Cs₂ZnSiS₄ (Fddd, No. 70) by r²SCAN+rVV10 => effective mass of electrons 0.81 m_e
Ca₂AgAu₃Ge₂S₄Se₄ (P2, No. 3) by r²SCAN => effective mass of electrons 0.34 m_e
COSCl₂ (P2₁/c, No. 14) by r²SCAN+rVV10 => effective mass of electrons 2.10 m_e
C₈H₆Br₂CdN₄ (Cmcm, No. 63) by r²SCAN+rVV10 => effective mass of electrons 6.10 m_e
K₃Sc₃MoO₈ (C2/m, No. 12) by r²SCAN+U => effective mass of electrons 3.30 m_e
C₅H₇NO (P2₁/c, No. 14) by r²SCAN+rVV10 => effective mass of electrons 2.20 m_e
Rb2SrP2O6 (C2/m) by r²SCAN => effective mass of electrons 0.62 m_e
CaMg₃Ta₂N₆ (P1, No. 1) by optB86b-vdW => effective mass of electrons 1.24 m_e
Li2Lu2STe3 (C2) by PBEsol => effective mass of electrons 0.76 m_e
AuNCO (Cmcm), at 8 GPa by LDA (remark: doubtful) => effective mass of electrons 0.20 m_e
S2As2O9 (P21/c), at 1.5 GPa by optB88-vdW (remark: doubtful: the result may have an error that comes from the set-up or the analysis) => effective mass of electrons 1.67 m_e
BaBeO2 (P3121) by r²SCAN => effective mass of electrons 2.40 m_e
Sr3In2Cl8 (C2/m) by r²SCAN+rVV10 => effective mass of electrons 0.64 m_e
LiCaP (P6₃/mmc, No. 194) by r²SCAN => effective mass of electrons 0.52 m_e
Gd₂CN₂O₂ (P-3m1, No. 164), +0.75% biaxial strain parallel to (0001) by r²SCAN (remark: doubtful) => effective mass of electrons 3.48 m_e
PrNd₄N₅ (I4, No. 79) by r²SCAN => effective mass of electrons 0.12 m_e
CaCuCo2F8 (Cmmm) by r²SCAN+U => effective mass of electrons 33.00 m_e
GaAl₄As₅ (I-4m2, No. 119), under uniaxial strain of -1% in the [110] direction by r²SCAN+rVV10 => effective mass of electrons 0.33 m_e
Tl₂TeS₃ (Pnma, No. 62) by r²SCAN+rVV10 => effective mass of electrons 0.55 m_e
Y3AgSiSe7 (P63) by r²SCAN => effective mass of electrons 0.95 m_e
Ag₂CoScF₇ (Imma, No. 74) by r²SCAN+U => effective mass of electrons 0.62 m_e
Y2AlInN4 (Cmmm) by PBEsol => effective mass of electrons 0.09 m_e
PaCl₄ (I4₁/amd, No. 141) by r²SCAN+rVV10 => effective mass of electrons 14.00 m_e
CsNaRuBr6 (C2) by r²SCAN+rVV10 => effective mass of electrons 30.00 m_e